Compound; Space group; Theory; Result
K2ThSnSeS3; No. 6; rev-vdW-DF2; cell volume (Z = 1) 228.3 Å³
Al2V4O13; No. 12; r2SCAN meta-GGA; unit-cell volume (Z = 2) 419.5 Å³